| Formula | Space group | Case | experiment | Theory | Remark | Result |
|---|---|---|---|---|---|---|
| amorphous Fe$_{0.65}$Co$_{0.17}$Nb$_{0.13}$Zr$_{0.05}$ | - | - | - | DFT-r2SCAN | a learned potential made the glass | mass density ρ$_m$ 7.975 g cm⁻³; E$_{form}$ 0.093 eV atom⁻¹ |
| ordered Cs$_{0.5}$K$_{0.5}$Si | No. 146 | - | - | DFT-r2SCAN | - | mass per unit volume 2.66 g cm⁻³; ΔE vs. competing phases 15 meV atom⁻¹; atomization energy per atom 2.86 eV atom⁻¹ |
| TlBiP2Se6 | P21/c | - | - | r²SCAN+rVV10 | - | mass per unit volume 5.90 g cm⁻³; ΔE vs. competing phases -22 meV atom⁻¹ |
| amorphous Se$_{0.53}$Ge$_{0.27}$Sb$_{0.11}$As$_{0.09}$ | - | - | - | a learned potential | - | ρ$_{mass}$ 4.632 g cm⁻³; atomic number density ρ$_0$ 34.181 atoms/nm³; ⟨CN⟩ 2.797 |
| CuPt$_4$S$_8$ | No. 166 | - | - | DFT-r2SCAN | - | mass per unit volume 7.37 g cm⁻³ |
| Ag$_5$TeSe$_6$ | No. 12 | - | - | DFT-r2SCAN | - | mass per unit volume 7.23 g cm⁻³ |
| BaSrCa | No. 156 | - | - | DFT-r2SCAN | - | mass per unit volume 2.71 g cm⁻³ |
| TaPdPt$_2$ | No. 139 | - | - | DFT-r2SCAN | - | mass per unit volume 18.25 g cm⁻³; ΔE vs. competing phases 5 meV atom⁻¹; atomization energy per atom 6.58 eV atom⁻¹; N(E$_F$) 0.34 per eV per atom |
| FeGaIn | No. 47 | (100)-layered antiferromagnetic order | - | DFT-PBEsol | - | mass per unit volume 7.982 g cm⁻³; mean nearest-neighbor separation 2.507 Å |
| Sr$_2$PtScO$_6$ | No. 12 | - | - | DFT-r2SCAN | - | mass per unit volume 6.65 g cm⁻³ |
| Sc3RuSi3 | Pnma | - | - | DFT-r2SCAN | - | mass per unit volume 4.44 g cm⁻³; ΔE vs. competing phases -6 meV atom⁻¹; atomization energy per atom 5.55 eV atom⁻¹; N(E$_F$) 0.44 per eV per atom |
| SrLa5Ni2N6 | P4/nmm | - | - | DFT-r2SCAN | - | mass per unit volume 6.58 g cm⁻³; ΔE vs. competing phases 20 meV atom⁻¹; atomization energy per atom 5.47 eV atom⁻¹; N(E$_F$) 0.39 per eV per atom |
| double perovskite Sr$_2$NdBiO$_6$ | - | - | - | r²SCAN+rVV10 | - | mass per unit volume 6.72 g cm⁻³; ΔE vs. competing phases -24 meV atom⁻¹ |
| CsCl-type YCd | - | - | - | DFT-r2SCAN | - | mass per unit volume 6.40 g cm⁻³; ΔE vs. competing phases -63 meV atom⁻¹; atomization energy per atom 2.99 eV atom⁻¹; N(E$_F$) 0.82 per eV per atom |
| MnO(SO$_4$) | No. 15 | - | - | r²SCAN+U+rVV10 | - | mass per unit volume 3.64 g cm⁻³; ΔE vs. competing phases 102 meV atom⁻¹ |
| Ga2TiS5 | C2/m | - | - | r²SCAN+rVV10 | - | mass per unit volume 3.55 g cm⁻³; ΔE vs. competing phases 56 meV atom⁻¹; atomization energy per atom 4.32 eV atom⁻¹; N(E$_F$) 0.18 per eV per atom |
| AlTaO4 | I41/a | - | AlTaO4 (alumotantite, Pbcn): density 7.47 g/cm³ | DFT-r2SCAN | - | mass per unit volume 7.858 g cm⁻³; mean nearest-neighbor separation 1.817 Å; a-axis lattice constant 4.763 Å; c lattice constant 10.13 Å; ⟨d$_{NN}$⟩ (Al site, 8-fold coordination) 2.212 Å |
| ordered Hf$_{0.25}$Zr$_{0.75}$N | No. 221 | - | - | DFT-PBEsol | - | mass per unit volume 9.02 g cm⁻³; ΔE vs. competing phases 21 meV atom⁻¹; N(E$_F$) 0.32 per eV per atom |
| GeS2 | Ibam | - | GeS2 (phase not stated): density 2.94 g/cm³ (287 K) | r²SCAN+rVV10 | - | mass per unit volume 2.94 g cm⁻³ |
| Ni$_2$ZrO$_4$ | No. 76 | - | - | r²SCAN+U | - | mass per unit volume 5.59 g cm⁻³; ΔE vs. competing phases 158 meV atom⁻¹ |
| BaPtAs2 | Cmcm | - | - | DFT-r2SCAN | - | mass per unit volume 8.52 g cm⁻³ |
| CaCuO$_2$ | No. 178 | - | - | r²SCAN+U | - | mass per unit volume 4.20 g cm⁻³; ΔE vs. competing phases 181 meV atom⁻¹ |
| SbB$_3$O$_6$ | No. 5 | - | - | r²SCAN+rVV10 | - | mass per unit volume 3.88 g cm⁻³; ΔE vs. competing phases -23 meV atom⁻¹; atomization energy per atom 6.16 eV atom⁻¹ |
| Nb$_3$Ir$_4$Ge$_4$ | No. 71 | - | - | DFT-r2SCAN | - | mass per unit volume 12.68 g cm⁻³; mean nearest-neighbor separation 2.494 Å; a-axis lattice constant 3.954 Å; b 6.879 Å; c lattice constant 12.89 Å; ⟨d$_{NN}$⟩ (Ir site, 10-fold coordination) 2.719 Å |